With DFT-r2SCAN, we obtain for Mo2Ca2SrBa3O12 (P-4m2) an E_hull of 18 meV/atom, a cohesive energy (E_coh) of 5.80 eV/atom and a D_calc of 5.49 g/cc. With DFT-r2SCAN, we obtain for FrIF6 (R-3) an E_hull of 11 meV/atom, a D_calc of 4.84 g/cc and an E_form (SOC) of -2.009 eV/atom.